Computed values

Compound & Symmetry & System & Method & Remark & Result \\
\hline
wurtz-stannite Li$_{2}$CdSiS$_{4}$ & - & antisite Si on the Li sublattice (SiLi) & r2SCAN with HSE06 band edges & - & zero-phonon transition energy for electron capture by the q = +3 defect 2.05 eV; lattice relaxation energy for electron capture by the +3 charge state 0.87 eV; mean phonon energy of the q → q − 1 electron-capture transition with q = +3 22 meV; lower bound to the Huang-Rhys S factor for electron capture at a centre in charge state +3 39.8; classical barrier for electron capture by multiphonon emission at a center of charge +3 0.40 eV; E$_{em}$ (radiative e⁻ capture, initial charge +3) 1.18 eV \\
BaMo$_{4}$O$_{8}$(PO$_{4}$)$_{2}$ & I-42m, No. 121 & Cl incorporated on the O sublattice (ClO), on the 8i (0.14, 0.14, 0.22) site & r2SCAN with HSE06 band edges & further charges may be stable & zero-phonon transition energy for electron capture by the q = +1 defect 2.02 eV; lattice relaxation energy for electron capture by the +1 charge state 0.68 eV; mean phonon energy of the q → q − 1 electron-capture transition with q = +1 81 meV; lower bound to the Huang-Rhys S factor for electron capture at a centre in charge state +1 8.5; classical barrier for electron capture by multiphonon emission at a center of charge +1 0.66 eV; E$_{em}$ (radiative e⁻ capture, initial charge +1) 1.34 eV \\
monoclinic Bi$_{4}$Ti$_{3}$O$_{12}$ & - & missing O atom (VO), crystallographic site 2a located at 0.57, 0.46, 0.67 & r2SCAN with HSE06 band edges & further charges may be stable & ZPL (h⁺ capture at q = 0) 2.75 eV; d$_{FC}$ (hole capture, initial charge state 0) 0.94 eV; ⟨ħω⟩ (h⁺ capture, initial q = 0) 47 meV; ΔE$_{b}$ (classical, nonradiative hole capture, q = 0) 0.88 eV; PL peak position for radiative hole capture by the 0 charge state 1.82 eV; emission bandwidth at 300 K for hole capture by a center of charge 0 0.58 eV \\
Sr2(CN2)Cl2 & C2/m & Li on Sr's site & r2SCAN with HSE06 band edges & further charges may be stable & zero-phonon transition energy for electron capture by the q = 0 defect 4.01 eV; lattice relaxation energy for electron capture by the 0 charge state 0.96 eV; mean phonon energy of the q → q − 1 electron-capture transition with q = 0 53 meV; lower bound to the Huang-Rhys S factor for electron capture at a centre in charge state 0 17.9; classical barrier for electron capture by multiphonon emission at a center of charge 0 2.43 eV; E$_{em}$ (radiative e⁻ capture, initial charge 0) 3.05 eV \\
ScTiSbO$_{6}$ & P-31c, No. 163 & W incorporated on the Sb sublattice (WSb) & r2SCAN with HSE06 band edges & - & ZPL (h⁺ capture at q = 0) 3.53 eV; d$_{FC}$ (hole capture, initial charge state 0) 1.05 eV; ⟨ħω⟩ (h⁺ capture, initial q = 0) 73 meV; lower bound to the Huang-Rhys S factor for hole capture at a centre in charge state 0 14.4; PL peak position for radiative hole capture by the 0 charge state 2.49 eV \\
SiAs$_{4}$Se$_{8}$ & F-43m, No. 216 & missing Si atom (VSi) & r2SCAN+rVV10 with HSE06 band edges & - & zero-phonon transition energy for electron capture by the q = -3 defect 0.76 eV; lattice relaxation energy for electron capture by the -3 charge state 0.16 eV; E$_{em}$ (radiative e⁻ capture, initial charge -3) 0.60 eV; FWHM at 300 K of the luminescence from electron capture by a centre of charge -3 0.21 eV \\
ordered ZnTe$_{0.5}$Se$_{0.5}$ & R3m, No. 160 & antisite Se on the Zn sublattice (SeZn), crystallographic site 3a located at 0, 0, 0 & r2SCAN+rVV10 with HSE06 band edges & - & zero-phonon transition energy for electron capture by the q = -1 defect 0.93 eV; lattice relaxation energy for electron capture by the -1 charge state 1.30 eV \\
CsAsSe2 & Pbca & As on Se's site, site 8c at 0.02 0.63 0.72 & r2SCAN+rVV10 with HSE06 band edges & - & zero-phonon transition energy for electron capture by the q = 0 defect 0.99 eV; lattice relaxation energy for electron capture by the 0 charge state 0.33 eV; mean phonon energy of the q → q − 1 electron-capture transition with q = 0 16 meV; lower bound to the Huang-Rhys S factor for electron capture at a centre in charge state 0 21.5; classical barrier for electron capture by multiphonon emission at a center of charge 0 0.32 eV; E$_{em}$ (radiative e⁻ capture, initial charge 0) 0.65 eV \\
Sr$_{3}$GeO$_{5}$ & P4/ncc, No. 130 & native Ge interstitial (Ge$_\text{i}$) & r2SCAN with HSE06 band edges & further charges may be stable & ZPL (h⁺ capture at q = 0) 2.68 eV; d$_{FC}$ (hole capture, initial charge state 0) 1.51 eV; ⟨ħω⟩ (h⁺ capture, initial q = 0) 40 meV; PL peak position for radiative hole capture by the 0 charge state 1.17 eV; emission bandwidth at 300 K for hole capture by a center of charge 0 0.72 eV \\
NbO(AsO$_{4}$) & P4/n, No. 85 & Pr incorporated on the Nb sublattice (PrNb) & r2SCAN with HSE06 band edges & - & zero-phonon transition energy for electron capture by the q = -1 defect 2.87 eV; lattice relaxation energy for electron capture by the -1 charge state 1.39 eV; mean phonon energy of the q → q − 1 electron-capture transition with q = -1 71 meV; lower bound to the Huang-Rhys S factor for electron capture at a centre in charge state -1 19.4; classical barrier for electron capture by multiphonon emission at a center of charge -1 0.40 eV; E$_{em}$ (radiative e⁻ capture, initial charge -1) 1.48 eV \\
Mg$_{8}$B$_{5}$N$_{10}$I & Imma, No. 74 & missing Mg atom (VMg), on the 8i (0.2, 0.25, 0.03) site & r2SCAN with HSE06 band edges & - & zero-phonon transition energy for electron capture by the q = -1 defect 1.62 eV; lattice relaxation energy for electron capture by the -1 charge state 0.63 eV; mean phonon energy of the q → q − 1 electron-capture transition with q = -1 111 meV; lower bound to the Huang-Rhys S factor for electron capture at a centre in charge state -1 5.6; classical barrier for electron capture by multiphonon emission at a center of charge -1 0.40 eV; E$_{em}$ (radiative e⁻ capture, initial charge -1) 1.00 eV \\
MgGeP$_{2}$ & I-42d, No. 122 & antisite Ge on the Mg sublattice (GeMg) & r2SCAN with HSE06 band edges & - & zero-phonon transition energy for electron capture by the q = +2 defect 1.08 eV; lattice relaxation energy for electron capture by the +2 charge state 0.28 eV; mean phonon energy of the q → q − 1 electron-capture transition with q = +2 28 meV; lower bound to the Huang-Rhys S factor for electron capture at a centre in charge state +2 10.0; classical barrier for electron capture by multiphonon emission at a center of charge +2 0.58 eV; E$_{em}$ (radiative e⁻ capture, initial charge +2) 0.80 eV \\
Lu$_{3}$Al$_{5}$O$_{12}$ & Ia-3d, No. 230 & missing O atom (VO) & r2SCAN with HSE06 band edges & further charges may be stable & ZPL (h⁺ capture at q = +1) 3.43 eV; d$_{FC}$ (hole capture, initial charge state +1) 1.78 eV; ⟨ħω⟩ (h⁺ capture, initial q = +1) 50 meV; lower bound to the Huang-Rhys S factor for hole capture at a centre in charge state +1 35.7; ΔE$_{b}$ (classical, nonradiative hole capture, q = +1) 0.38 eV; PL peak position for radiative hole capture by the +1 charge state 1.65 eV \\
GaAlO$_{3}$ & R32, No. 155 & N incorporated on the O sublattice (NO), 9e site (0.71, 0, 0.5) & HSE06 & further charges may be stable & zero-phonon transition energy for electron capture by the q = 0 defect 3.59 eV; lattice relaxation energy for electron capture by the 0 charge state 1.41 eV; mean phonon energy of the q → q − 1 electron-capture transition with q = 0 68 meV; lower bound to the Huang-Rhys S factor for electron capture at a centre in charge state 0 20.9; classical barrier for electron capture by multiphonon emission at a center of charge 0 0.84 eV; E$_{em}$ (radiative e⁻ capture, initial charge 0) 2.18 eV \\
HfGeO$_{4}$ & I4$_{1}$/a, No. 88 & Nb incorporated on the Hf sublattice (NbHf) & r2SCAN with HSE06 band edges & - & ZPL (h⁺ capture at q = 0) 3.55 eV; d$_{FC}$ (hole capture, initial charge state 0) 0.87 eV; ⟨ħω⟩ (h⁺ capture, initial q = 0) 73 meV; lower bound to the Huang-Rhys S factor for hole capture at a centre in charge state 0 12.0; ΔE$_{b}$ (classical, nonradiative hole capture, q = 0) 2.06 eV; PL peak position for radiative hole capture by the 0 charge state 2.68 eV \\
orthorhombic Y$_{2}$W$_{3}$O$_{12}$ & Pbcn, No. 60 & native O interstitial (O$_\text{i}$) & r2SCAN with HSE06 band edges & - & ZPL (h⁺ capture at q = -1) 3.43 eV; d$_{FC}$ (hole capture, initial charge state -1) 2.40 eV; ⟨ħω⟩ (h⁺ capture, initial q = -1) 34 meV; lower bound to the Huang-Rhys S factor for hole capture at a centre in charge state -1 70.3; ΔE$_{b}$ (classical, nonradiative hole capture, q = -1) 0.11 eV; PL peak position for radiative hole capture by the -1 charge state 1.02 eV \\